{"formula": "SrTa2F11", "sg": "Ibam", "xc": "DFT-r2SCAN", "electrons per atom (filled shells, Ta 5d)": 2.2, "band centre from the Fermi level (filled shells, Ta 5d) [eV]": -8.12, "electrons per atom (filled shells, F 2p)": 5.6, "band centre from the Fermi level (filled shells, F 2p) [eV]": -7.63}
{"formula": "tetragonal AlIn₂", "sg": "I4/mcm", "xc": "DFT-r2SCAN", "electrons per atom (filled shells, In 5s)": 1.3, "band centre from the Fermi level (filled shells, In 5s) [eV]": -4.53, "electrons per atom (filled shells, In 5p)": 1.7, "band centre from the Fermi level (filled shells, In 5p) [eV]": -3.64, "electrons per atom (filled shells, Al 3p)": 2.1, "band centre from the Fermi level (filled shells, Al 3p) [eV]": -4.14}
{"formula": "tetragonal BaLa₂Mn₂O₇", "sg": "I4/mmm", "xc": "r2SCAN+U", "electrons per atom (filled shells, Ba 5p)": 5.9, "band centre from the Fermi level (filled shells, Ba 5p) [eV]": -12.22, "electrons per atom (filled shells, La 5d)": 1.2, "band centre from the Fermi level (filled shells, La 5d) [eV]": -4.24, "electrons per atom (filled shells, La 4f)": 0.2, "band centre from the Fermi level (filled shells, La 4f) [eV]": -3.43}
{"formula": "tetragonal AuCRuSc₂", "sg": "P4/mmm", "xc": "DFT-r2SCAN", "electrons per atom (filled shells, Sc 3d)": 1.8, "band centre from the Fermi level (filled shells, Sc 3d) [eV]": -2.49, "electrons per atom (filled shells, Ru 4d)": 7.1, "band centre from the Fermi level (filled shells, Ru 4d) [eV]": -2.60, "electrons per atom (filled shells, Au 5d)": 9.6, "band centre from the Fermi level (filled shells, Au 5d) [eV]": -4.73}
{"formula": "hexagonal MnN", "sg": "P6₃/mmc", "xc": "DFT-r2SCAN", "electrons per atom (filled shells, Mn 3d)": 5.2, "band centre from the Fermi level (filled shells, Mn 3d) [eV]": -3.89, "electrons per atom (filled shells, N 2p)": 4.3, "band centre from the Fermi level (filled shells, N 2p) [eV]": -5.03}
{"formula": "trigonal Al₂Zn", "sg": "P-3m1", "xc": "DFT-r2SCAN", "electrons per atom (filled shells, Zn 3d)": 9.9, "band centre from the Fermi level (filled shells, Zn 3d) [eV]": -7.95, "electrons per atom (filled shells, Al 3p)": 2.4, "band centre from the Fermi level (filled shells, Al 3p) [eV]": -4.58}
{"formula": "C14H7ClN4O5", "sg": "P-1", "xc": "r2SCAN+rVV10", "electrons per atom (filled shells, N 2p)": 2.7, "band centre from the valence band top (filled shells, N 2p) [eV]": -5.42, "electrons per atom (filled shells, Cl 3p)": 5.0, "band centre from the valence band top (filled shells, Cl 3p) [eV]": -2.89}
{"formula": "orthorhombic GeNi₃Y₄", "sg": "Pmm2", "xc": "DFT-r2SCAN", "electrons per atom (filled shells, Ge 4p)": 3.3, "band centre from the Fermi level (filled shells, Ge 4p) [eV]": -2.42}
{"formula": "monoclinic C₅H₁₁MnNO₆", "sg": "Cc", "xc": "r2SCAN+U+rVV10", "electrons per atom (filled shells, N 2p)": 3.2, "band centre from the valence band top (filled shells, N 2p) [eV]": -7.84, "electrons per atom (filled shells, H 1s)": 0.6, "band centre from the valence band top (filled shells, H 1s) [eV]": -6.45, "electrons per atom (filled shells, Mn 3d)": 5.2, "band centre from the valence band top (filled shells, Mn 3d) [eV]": -2.05}
{"formula": "FeV(PO4)2", "sg": "P1", "xc": "r2SCAN+U", "electrons per atom (filled shells, O 2p)": 5.1, "band centre from the valence band top (filled shells, O 2p) [eV]": -4.60}
{"formula": "tetragonal LaNiP₂Ru", "sg": "I-4m2", "xc": "DFT-r2SCAN", "electrons per atom (filled shells, La 5d)": 2.2, "band centre from the Fermi level (filled shells, La 5d) [eV]": -2.85, "electrons per atom (filled shells, La 4f)": 0.2, "band centre from the Fermi level (filled shells, La 4f) [eV]": -1.91, "electrons per atom (filled shells, Ni 3d)": 8.8, "band centre from the Fermi level (filled shells, Ni 3d) [eV]": -2.69}
{"formula": "C6H9N3S3", "sg": "P63/m", "xc": "r2SCAN+rVV10", "electrons per atom (filled shells, S 3p)": 3.8, "band centre from the valence band top (filled shells, S 3p) [eV]": -2.60}
{"formula": "monoclinic BiRh₂Sn", "sg": "P2₁/c", "xc": "DFT-r2SCAN", "electrons per atom (filled shells, Bi 6s)": 1.7, "band centre from the Fermi level (filled shells, Bi 6s) [eV]": -11.51, "electrons per atom (filled shells, Bi 6p)": 3.0, "band centre from the Fermi level (filled shells, Bi 6p) [eV]": -3.73}
{"formula": "tetragonal Fe₃MoTi₄", "sg": "P4/mmm", "xc": "DFT-r2SCAN", "electrons per atom (filled shells, Ti 3d)": 2.9, "band centre from the Fermi level (filled shells, Ti 3d) [eV]": -2.13, "electrons per atom (filled shells, Mo 4d)": 5.5, "band centre from the Fermi level (filled shells, Mo 4d) [eV]": -2.04, "electrons per atom (filled shells, Fe 3d)": 7.0, "band centre from the Fermi level (filled shells, Fe 3d) [eV]": -1.86}
{"formula": "C15H18O2S", "sg": "P21", "xc": "r2SCAN+rVV10", "electrons per atom (filled shells, S 3p)": 3.9, "band centre from the valence band top (filled shells, S 3p) [eV]": -3.21}
{"formula": "orthorhombic AsLa₄S₂", "sg": "Cmcm", "xc": "r2SCAN+rVV10", "electrons per atom (filled shells, La 5d)": 2.2, "band centre from the Fermi level (filled shells, La 5d) [eV]": -2.43, "electrons per atom (filled shells, La 4f)": 0.2, "band centre from the Fermi level (filled shells, La 4f) [eV]": -2.21, "electrons per atom (filled shells, As 4s)": 1.5, "band centre from the Fermi level (filled shells, As 4s) [eV]": -10.67}